Simulation summary

* Zn3Mo2O9 [P2_1/m], As substituting for Mo (site 2 of 2), 1 in every 4 substituted: DFT (LDA) (remark: doubtful: the moment doesn't fit the electron count, so bands are partly filled on this k-mesh) net spin magnetization integrated over the cell 0.850 μ_B, maximum site-projected spin moment 0.139 μ_B